{"compound": "KCuMnS2", "space_group": "I-4m2", "method": "DFT-PBEsol", "conventional cell volume (10 atoms) [Å³]": 198.1}
{"compound": "SrCaZnGe", "space_group": "F-43m", "method": "DFT-r2SCAN", "unit cell volume (Z = 4) [Å³]": 418.2}
{"compound": "Li3NbO4", "space_group": "Pmn2_1", "method": "DFT-r2SCAN", "unit cell volume (Z = 2) [Å³]": 178.4}
{"compound": "Pd5PbGe", "space_group": "P4/mmm", "method": "MACE-MPA-0 (machine-learned potential)", "cell volume [Å³]": 119.8, "number of formula units Z": 1}
{"compound": "TiRuNiAl", "space_group": "P4mm", "method": "WC", "volume of the unit cell [Å³]": 52.90, "number of atoms in the cell": 4}
{"compound": "BaTiV2O8", "space_group": "C2/m", "method": "DFT-HSE06", "unit cell volume (24 atoms) [Å³]": 372.4}
{"compound": "RbZnAs", "space_group": "P-6m2", "method": "DFT-HSE06", "unit cell volume [Å³]": 86.53, "number of atoms in the cell": 3, "volume per atom [Å³]": 28.84}
{"compound": "CdCl2-type NiCl2", "method": "HSEsol", "conventional cell volume (hexagonal axes) [Å³]": 190.3, "number of formula units Z": 3}
{"compound": "In4PBi3", "space_group": "Amm2", "method": "DFT (LDA)", "cell volume (Z = 2) [Å³]": 420.4, "volume per atom [Å³]": 26.28}
{"compound": "SmPd2Au3", "space_group": "Imm2", "method": "DFT-r2SCAN", "volume of the conventional unit cell (12 atoms) [Å³]": 224.3}
{"compound": "La4Ni6Au2SiGe7", "space_group": "I-42m", "method": "r2SCAN+rVV10", "conventional cell volume [Å³]": 703.7, "number of formula units Z": 2}
{"compound": "Ti6AlInN2", "space_group": "Fm-3m", "method": "DFT-PBEsol", "conventional cell volume [Å³]": 559.2, "number of atoms in the cell": 40}
{"compound": "Na2Ag2SeTe", "space_group": "P-6m2", "method": "PET-OMAD-S (machine-learned potential)", "unit-cell volume [Å³]": 140.9, "number of formula units Z": 1}
{"compound": "CsTaAsPO8", "space_group": "Cm", "method": "DFT-PBEsol", "unit cell volume (24 atoms) [Å³]": 416.3, "volume per atom [Å³]": 17.35}
{"compound": "Li3InSc8Ni4", "space_group": "I4/mmm", "method": "PET-OMat-S (machine-learned potential)", "unit cell volume [Å³]": 606.8, "number of atoms in the cell": 32}
{"compound": "Cs3BO3", "space_group": "R-3c", "method": "DFT-r2SCAN", "volume of the unit cell (hexagonal axes, Z = 12) [Å³]": 2047}